Computed values

Calculations on a vacancy on the niobium sublattice in Nb$_{3}$SBr$_{7}$ (P3m1, no. 156) (growth conditions giving the lowest defect formation energy) with r2SCAN+rVV10 with HSE06 band edges (remark: further charges may be stable) yield a defect formation energy at the valence band maximum (q = -1) of 2.73 eV and a defect formation energy at the valence band maximum (q = -2) of 4.32 eV. Calculations on Sn on Bi's site in AgBi2InS5 (Cmc21) (site 4a at 0 0.35 0.28, in the growth that favours it most) with r2SCAN with HSE06 band edges (remark: further charges may be stable) yield a defect formation energy at the valence band maximum (q = +1) of 0.96 eV and a defect formation energy at the valence band maximum (q = -1) of 1.09 eV. Calculations on a fluorine-on-tellurium substitution in altaite (PbTe) (growth conditions giving the lowest defect formation energy) with r2SCAN+rVV10 with HSE06 band edges yield a defect formation energy at the valence band maximum (q = +1) of 0.36 eV and a defect formation energy at the valence band maximum (q = -1) of 2.19 eV. Calculations on a vacancy on the cadmium sublattice in Cd$_{2}$ZnSe$_{2}$S (Cmc2$_{1}$, no. 36) (growth conditions giving the lowest defect formation energy) with r2SCAN+rVV10 with HSE06 band edges (remark: further charges may be stable) yield a defect formation energy at the valence band maximum (q = +2) of 1.38 eV, a defect formation energy at the valence band maximum (q = 0) of 2.26 eV, a defect formation energy at the valence band maximum (q = -1) of 2.70 eV and a defect formation energy at the valence band maximum (q = -2) of 3.70 eV. With r2SCAN with HSE06 band edges, we obtain for a boron-on-silicon substitution in orthorhombic Ru$_{2}$Si$_{3}$ (Wyckoff position 8d at (0.18, 0.06, 0.59), chemical potential limit that minimizes the defect formation energy) a defect formation energy at the valence band maximum (q = 0) of 1.56 eV and a defect formation energy at the valence band maximum (q = -1) of 1.56 eV. With r2SCAN with HSE06 band edges, we obtain for S on As's site in IrSbAs (P21/c) (in the growth that favours it most) (remark: further charges may be stable) a defect formation energy at the valence band maximum (q = +1) of -0.06 eV, a defect formation energy at the valence band maximum (q = 0) of 0.89 eV and a defect formation energy at the valence band maximum (q = -1) of 1.82 eV. Calculations on interstitial Se in Sr4SeS3 (C2/m) (in the growth that favours it most) with r2SCAN+rVV10 with HSE06 band edges yield a defect formation energy at the valence band maximum (q = +2) of 1.22 eV and a defect formation energy at the valence band maximum (q = -1) of 5.54 eV. With r2SCAN with HSE06 band edges, we obtain for C on N's site in Mg2GaSbN4 (Pmn21) (site 4b at 0.25 0.18 0.61, in equilibrium with the phases into which the crystal would decompose) a defect formation energy at the valence band maximum (q = +3) of 4.03 eV, a defect formation energy at the valence band maximum (q = +2) of 3.74 eV, a defect formation energy at the valence band maximum (q = 0) of 4.85 eV and a defect formation energy at the valence band maximum (q = -1) of 6.66 eV. Calculations on a lead-on-bismuth substitution in AgBi$_{2}$Se$_{3}$Cl (P2$_{1}$/m, no. 11) (2e (0.19, 0.25, 0.93), under optimal growth conditions for forming this defect) with r2SCAN+rVV10 with HSE06 band edges yield a defect formation energy at the valence band maximum (q = 0) of 0.90 eV and a defect formation energy at the valence band maximum (q = -1) of 0.90 eV. Calculations on a nitrogen-on-oxygen substitution in M-LiTa$_{3}$O$_{8}$ (Wyckoff position 8f (0.12, 0.2, 0.6), at the chemical potential limit most favorable to the defect) with r2SCAN with HSE06 band edges yield a defect formation energy at the valence band maximum (q = +3) of -2.64 eV, a defect formation energy at the valence band maximum (q = +2) of -1.09 eV, a defect formation energy at the valence band maximum (q = 0) of 2.65 eV and a defect formation energy at the valence band maximum (q = -1) of 4.52 eV. With r2SCAN+rVV10 with HSE06 band edges, we obtain for a lanthanum-on-barium substitution in BaCaMgAsP (Cmc2$_{1}$, no. 36) (growth conditions giving the lowest defect formation energy) (remark: further charges may be stable) a defect formation energy at the valence band maximum (q = +1) of -0.53 eV and a defect formation energy at the valence band maximum (q = 0) of 0.77 eV. Calculations on a carbon-on-oxygen substitution in Y$_{2}$Mo$_{4}$O$_{15}$ (P2$_{1}$/c, no. 14) (4e (0.26, 0.64, 0.38), under optimal growth conditions for forming this defect) with r2SCAN with HSE06 band edges (remark: further charges may be stable) yield a defect formation energy at the valence band maximum (q = -2) of 14.51 eV. Calculations on a tantalum-on-molybdenum substitution in ε-MoO$_{3}$ (host decomposition products as atomic reservoirs) with r2SCAN+rVV10 with HSE06 band edges (remark: further charges may be stable) yield a defect formation energy at the valence band maximum (q = +2) of -0.27 eV, a defect formation energy at the valence band maximum (q = +1) of 1.08 eV, a defect formation energy at the valence band maximum (q = 0) of 2.24 eV and a defect formation energy at the valence band maximum (q = -1) of 3.66 eV. With r2SCAN with HSE06 band edges, we obtain for a samarium-on-titanium substitution in alpha-PbO2-type TiO$_{2}$ (growth conditions giving the lowest defect formation energy) a defect formation energy at the valence band maximum (q = +1) of 3.55 eV and a defect formation energy at the valence band maximum (q = -1) of 4.08 eV. With r2SCAN+rVV10 with HSE06 band edges, we obtain for N on S's site in MgCd4S5 (I-4) (site 8g at 0.1 0.81 0.76, in the growth that favours it most) (remark: further charges may be stable) a defect formation energy at the valence band maximum (q = +2) of 2.60 eV, a defect formation energy at the valence band maximum (q = +1) of 3.00 eV, a defect formation energy at the valence band maximum (q = 0) of 3.31 eV and a defect formation energy at the valence band maximum (q = -1) of 4.12 eV. Calculations on a zinc-on-sulfur antisite defect in Y$_{2}$ZnS$_{4}$ (Pnma, no. 62) (Wyckoff position 8d at (0.17, 0.52, 0.25), chemical potential limit that minimizes the defect formation energy) with r2SCAN with HSE06 band edges (remark: further charges may be stable) yield a defect formation energy at the valence band maximum (q = +4) of -4.05 eV, a defect formation energy at the valence band maximum (q = +3) of -2.34 eV, a defect formation energy at the valence band maximum (q = +2) of -1.61 eV, a defect formation energy at the valence band maximum (q = +1) of 0.88 eV, a defect formation energy at the valence band maximum (q = 0) of 3.29 eV and a defect formation energy at the valence band maximum (q = -1) of 6.37 eV. Calculations on an erbium-on-tin substitution in Sn(SO$_{3}$)$_{2}$ (P2$_{1}$/c, no. 14) (growth conditions giving the lowest defect formation energy) with r2SCAN with HSE06 band edges (remark: further charges may be stable) yield a defect formation energy at the valence band maximum (q = 0) of 1.69 eV and a defect formation energy at the valence band maximum (q = -1) of 3.67 eV. Calculations on a zirconium-on-hafnium antisite defect in Hf$_{3}$ZrO$_{8}$ (P$\bar{1}$, no. 2) (Wyckoff 2i, x = 0.22, y = 0.21, z = 0.48, growth conditions giving the defect its lowest formation energy) with r2SCAN with HSE06 band edges yield a defect formation energy at the valence band maximum (q = 0) of 0.19 eV, a defect formation energy at the valence band maximum (q = -1) of 5.81 eV and a defect formation energy at the valence band maximum (q = -2) of 11.59 eV. Calculations on Mg on In's site in Ca3In2Si3O12 (Ia-3d) (in the growth that favours it most) with r2SCAN with HSE06 band edges (remark: further charges may be stable) yield a defect formation energy at the valence band maximum (q = 0) of 1.23 eV and a defect formation energy at the valence band maximum (q = -1) of 2.75 eV. Calculations on Te vacancy in CsAgHfTe3 (P21/m) (site 2e at 0.53 0.25 0.87, in the growth that favours it most) with r2SCAN+rVV10 with HSE06 band edges (remark: further charges may be stable) yield a defect formation energy at the valence band maximum (q = +2) of 1.22 eV. With r2SCAN with HSE06 band edges, we obtain for a calcium-on-silicon substitution in alpha-Si$_{3}$N$_{4}$ (Wyckoff 6c, x = 0.08, y = 0.51, z = 0, in the chemical potential limit that most favors the defect) a defect formation energy at the valence band maximum (q = -1) of 7.21 eV and a defect formation energy at the valence band maximum (q = -2) of 10.34 eV. Calculations on a vacancy on the copper sublattice in ErCuS$_{2}$ (Pnma, no. 62) (growth conditions giving the lowest defect formation energy) with r2SCAN with HSE06 band edges yield a defect formation energy at the valence band maximum (q = 0) of 1.04 eV and a defect formation energy at the valence band maximum (q = -1) of 1.09 eV. With r2SCAN with HSE06 band edges, we obtain for a vacancy on the gallium sublattice in GaAlO$_{3}$ (Pna2$_{1}$, no. 33) (4a position (0.18, 0.84, 0.19), optimal growth conditions for forming this defect) a defect formation energy at the valence band maximum (q = +3) of 3.56 eV, a defect formation energy at the valence band maximum (q = +1) of 4.31 eV, a defect formation energy at the valence band maximum (q = -1) of 7.04 eV, a defect formation energy at the valence band maximum (q = -2) of 7.89 eV and a defect formation energy at the valence band maximum (q = -3) of 11.03 eV. Calculations on interstitial S in Sr3B2S6 (C2/c) (in the growth that favours it most) with r2SCAN with HSE06 band edges (remark: further charges may be stable) yield a defect formation energy at the valence band maximum (q = 0) of 0.90 eV and a defect formation energy at the valence band maximum (q = -2) of 4.48 eV. Calculations on an yttrium-on-barium substitution in BaTi$_{2}$F$_{10}$ (C2/c, no. 15) (growth conditions giving the lowest defect formation energy) with r2SCAN with HSE06 band edges (remark: further charges may be stable) yield a defect formation energy at the valence band maximum (q = +1) of -3.78 eV. Calculations on N on O's site in KNa2O(OH) (I4mm) (site 2a at 0 0 0.36, in the growth that favours it most) with r2SCAN with HSE06 band edges yield a defect formation energy at the valence band maximum (q = +1) of 2.55 eV, a defect formation energy at the valence band maximum (q = 0) of 2.38 eV and a defect formation energy at the valence band maximum (q = -1) of 4.18 eV. Calculations on a vacancy on the sulfur sublattice in Er$_{3}$CuSnS$_{7}$ (P6$_{3}$, no. 173) (Wyckoff 6c, x = 0.08, y = 0.56, z = 0.25, in the chemical potential limit that most favors the defect) with r2SCAN with HSE06 band edges (remark: further charges may be stable) yield a defect formation energy at the valence band maximum (q = +2) of -0.29 eV, a defect formation energy at the valence band maximum (q = +1) of 0.72 eV and a defect formation energy at the valence band maximum (q = 0) of 1.19 eV. Calculations on a silver interstitial defect in AlN (growth conditions giving the lowest defect formation energy) with r2SCAN with HSE06 band edges yield a defect formation energy at the valence band maximum (q = +3) of 4.85 eV, a defect formation energy at the valence band maximum (q = +2) of 4.97 eV, a defect formation energy at the valence band maximum (q = +1) of 6.18 eV, a defect formation energy at the valence band maximum (q = 0) of 10.55 eV, a defect formation energy at the valence band maximum (q = -1) of 15.43 eV and a defect formation energy at the valence band maximum (q = -2) of 21.39 eV. Calculations on Al on Si's site in Ca2SiSe4 (Pnma) (in the growth that favours it most) with r2SCAN+rVV10 with HSE06 band edges (remark: further charges may be stable) yield a defect formation energy at the valence band maximum (q = +1) of 1.18 eV, a defect formation energy at the valence band maximum (q = 0) of 1.05 eV and a defect formation energy at the valence band maximum (q = -1) of 1.78 eV. Calculations on a copper-on-aluminum antisite defect in AgCuAl$_{2}$O$_{4}$ (P$\bar{6}$m2, no. 187) (growth conditions giving the lowest defect formation energy) with r2SCAN with HSE06 band edges (remark: further charges may be stable) yield a defect formation energy at the valence band maximum (q = -1) of 1.74 eV and a defect formation energy at the valence band maximum (q = -2) of 4.46 eV. With r2SCAN+rVV10 with HSE06 band edges, we obtain for interstitial sulfur in Cd$_{4}$SeS$_{3}$ (R3m, no. 160) (growth conditions giving the lowest defect formation energy) a defect formation energy at the valence band maximum (q = +2) of 1.36 eV, a defect formation energy at the valence band maximum (q = +1) of 1.31 eV and a defect formation energy at the valence band maximum (q = 0) of 1.56 eV. Calculations on C on O's site in Pb3GeO5 (P21) (site 2a at 0.2 0.54 0.4, in the growth that favours it most) with r2SCAN with HSE06 band edges yield a defect formation energy at the valence band maximum (q = +2) of 1.17 eV, a defect formation energy at the valence band maximum (q = +1) of 2.85 eV, a defect formation energy at the valence band maximum (q = -1) of 6.18 eV and a defect formation energy at the valence band maximum (q = -2) of 8.31 eV.